formula  symmetry  theory  remark  energy relative to the Cmce structure [meV/atom]
cubic CSe₂  Pa3̄  DFT-HSE06  doubtful: it includes the strain energy of another functional's geometry  1060